{"compound": "cubic Li6PO5I", "space_group": "F-43m", "method": "WC", "cell volume V (52 atoms) [Å³]": 598.1}
{"compound": "tetragonal RuCoCuAl", "space_group": "P4mm", "method": "DFT (PBEsol)", "cell volume V (Z = 1) [Å³]": 48.21}